Calculated properties

Compound, Functional, Result
Sr3V2O8(0001) [R-3m]/BaTiO3(100) [P4mm], r²SCAN+rVV10, work of separation 1.20 J/m²; shortest distance across 1.98 Å; interface dipole -2.58 eV
"P63/mmc Ti(10-11) on Cmcm ScGe(010), fit 3", r²SCAN+rVV10, work of separation 2.89 J/m²; shortest distance across 2.61 Å; contact potential 1.42 eV